Cu2ZnI2Cl2 (Cmm2)
functional: LDA
conventional cell volume: 338.6 Å³
number of formula units Z: 2